Computed values

When the Ge0.25Si0.75–Ge0.09375Si0.90625 heterointerface, pseudomorphic on Ge0.25Si0.75(001) is calculated with HSE06 with spin–orbit coupling, the band offset CBM(Si0.90625Ge0.09375) − CBM(Si0.75Ge0.25) is -0.130 eV, the band offset VBM(Si0.75Ge0.25) − VBM(Si0.90625Ge0.09375) is 0.096 eV, the calculated band gap E_g of Ge0.25Si0.75 is 1.020 eV and the calculated band gap E_g of Ge0.09375Si0.90625 is 0.986 eV. When Zn8Ga (space group I4/mmm) is calculated with r2SCAN, the product of resistivity and electron mean free path along the least favourable axis is 7.21 ×10⁻¹⁶ Ω m². When ScZr2C3 (space group C2/m) is calculated with r2SCAN, the elastic shear modulus is 136 GPa and the elastic modulus is 335 GPa. When 1L-α-In2Se3 (tetrahedral In down) in contact with Al(111) is calculated with r2SCAN+rVV10, the unrelaxed work of separation W_sep is 0.329 J m⁻², the vertical distance between the monolayer and the surface is 3.33 Å, the WF of the contact is 4.15 eV and the vacuum level shift on adding the 2D layer is 1.39 eV.